| Crystal | Symmetry | Theory | Least pitch of two waveguides at 633 nm [nm] |
|---|---|---|---|
| Ba3Sn2O7 | I4/mmm | MPB, on r2SCAN with the gap of HSE06 | 1137 |
| NbON | Pbca | MPB, on r2SCAN+rVV10 with the gap of HSE06 | 496 |